First-principles data

Crystal & Symmetry & System & Functional & Remark & Result \\
\hline
WY on top of amorphous HfO₂ & - & - & r2SCAN with HSE06 band edges & a learned potential made the glass; doubtful & p-type Schottky barrier height 4.502 eV \\
CaLaFeO4 & I4mm & - & r2SCAN+U & - & me* in the ab plane 19 m_0; electron mass parallel to the c-axis 6.2 m_0 \\
marcasite-type iron diselenide & - & - & r2SCAN0 & - & local spin moment on Fe 0.00 μB \\
Sr₂CePaO₆ & P2₁/c, no. 14 & - & r²SCAN & - & electron effective mass m* 29.00 m_0 \\
Ba₂RhPdIn₆ & Immm, no. 71 & - & r²SCAN & - & ρ × λ (worst axis) 36.2 ×10⁻¹⁶ Ω m² \\
Cu₂Ga₄Te₇ & C2, no. 5 & temperature: 300 & r2SCAN+rVV10 & - & maximum directional lattice thermal conductivity at 300 K from the Boltzmann transport equation with r2SCAN 6.72 W/(m·K); average lattice thermal conductivity κL at 300 K without isotope scattering (Boltzmann transport equation, r2SCAN) 6.27 W/(m·K); four-phonon scattering fraction for heat-carrying modes at 300 K from the Boltzmann transport equation with r2SCAN 10.1 %; Λ at κ_cum/κL = 0.5 (r2SCAN phonon BTE, 300 K) 143.7 nm; lattice thermal conductivity κa at 300 K from r2SCAN BTE calculations 6.62 W/(m·K); lattice thermal cond. κ_latt ∥ b (T = 300 K, r2SCAN, Boltzmann eq.) 6.07 W/(m·K) \\
Si₆O₇Cl₁₀ & P2₁/m, no. 11 & - & r2SCAN+rVV10 & - & 3p-projected electron count per Si site in the occupied bands 1.0; occupied Si 3p band centre relative to the VBM -4.37 eV; 2p-projected electron count per O site in the occupied bands 5.2; occupied O 2p band centre relative to the VBM -3.56 eV; 3p-projected electron count per Cl site in the occupied bands 5.3; occupied Cl 3p band centre relative to the VBM -1.56 eV \\
Ca3TeS2 & P-3m1 & - & HSE06+SOC & - & S (undoped, 900 K) -324 uV/K \\
hexagonal rubidium zinc fluoride & P6₃/mmc, no. 194 & p-type carriers & r2SCAN+SOC & The holes are so heavy that they may hop rather than move in bands, which the calculation assumes & thermoelectric power (TEP) at 300 K with doping of 1e+18 per cubic centimetre 810 uV/K; thermoelectric power (TEP) at 300 K with doping of 1e+19 per cubic centimetre 612 uV/K; thermoelectric power (TEP) at 300 K with doping of 1e+20 per cubic centimetre 413 uV/K; thermoelectric power (TEP) at 300 K with doping of 1e+21 per cubic centimetre 214 uV/K \\
glassy Zr₆₄Cu₃₆ (at.%) & - & - & r²SCAN & a learned potential made the glass & constant-volume specific heat (harmonic approximation, 100 K) 0.219 kJ/(kg K); constant-volume specific heat (harmonic approximation, 150 K) 0.261 kJ/(kg K); constant-volume specific heat (harmonic approximation, 200 K) 0.280 kJ/(kg K); constant-volume specific heat (harmonic approximation, 250 K) 0.289 kJ/(kg K); constant-volume specific heat (harmonic approximation, 300 K) 0.294 kJ/(kg K); constant-volume specific heat (harmonic approximation, 400 K) 0.300 kJ/(kg K) \\
Sc₆SbSe₄ & Cmcm, no. 63 & - & GGA-PBEsol & - & modulus of elasticity in shear 40 GPa; modulus of elasticity 104 GPa \\
NbVMo3 & Cmcm & (001) surface, 6.6 Å film & r²SCAN & - & E_surf 2.9 J m⁻² \\